r²SCAN+rVV10 predicts that Cs2CaThTe4 (P2/m) has a cell volume (8 atoms) of 328.6 Å³.
GGA-PBEsol gives Cd$_{4}$Se$_{5}$Sn (I4/mmm) a cell volume of 460.1 Å³ and a number of atoms in the cell of 20.
GGA-PBEsol predicts that NiTi$_{2}$ (Fm$\bar{3}$m) has a cell volume of 192.1 Å³, a number of atoms in the cell of 12 and a volume per atom of 16.01 Å³.
r²SCAN predicts that Li$_{2}$O$_{4}$Rb$_{2}$Si (C2/m) has a cell volume of 210.5 Å³ and a number of formula units Z of 2.
HISS gives tetragonal GeTa2C2Sn (I-4m2) a cell volume of 206.0 Å³, a number of formula units Z of 2 and a volume per atom of 17.17 Å³.
PET-OMat-S (machine-learned potential) predicts that As$_{2}$MgZn$_{2}$ (P$\bar{3}$m1) has a cell volume (Z = 1) of 98.39 Å³.
GGA-PBEsol predicts that MnPd (P4/mmm) (remark: doubtful: the run may have ended in a false, metastable or unconverged electronic or spin state) has a cell volume of 27.89 Å³ and a number of atoms in the cell of 2.
MS2 gives LiPbRuTa (F$\bar{4}$3m) a cell volume of 255.2 Å³ and a number of atoms in the cell of 16.
r²SCAN predicts that CoRh$_{3}$ (Pm$\bar{3}$m) has a cell volume of 53.14 Å³, a number of formula units Z of 1 and a volume per atom of 13.28 Å³.
r²SCAN gives Pd$_{12}$VY$_{3}$ (P4/mmm) a cell volume (Z = 1) of 264.0 Å³.
GGA-PBEsol gives AgCu$_{4}$In$_{4}$Pd$_{3}$ (P3m1) a cell volume of 188.0 Å³ and a number of atoms in the cell of 12.
LDA gives CrN (P63/mmc) a cell volume of 61.15 Å³ and a number of formula units Z of 4.
GGA-PBEsol gives STeZn$_{2}$ (P$\bar{4}$m2) a cell volume of 93.43 Å³ and a number of formula units Z of 1.
PET-MAD-S 1.6 (machine-learned potential) predicts that TiNbGe4 (F222) has a cell volume (Z = 4) of 382.5 Å³ and a volume per atom of 15.94 Å³.
GGA-PBE gives GaIn$_{3}$Sc$_{4}$ (I4/mmm) a cell volume of 348.6 Å³ and a number of formula units Z of 2.
LDA predicts that B2 TiRu (Pm-3m) has a cell volume of 27.58 Å³, a number of formula units Z of 1 and a volume per atom of 13.79 Å³.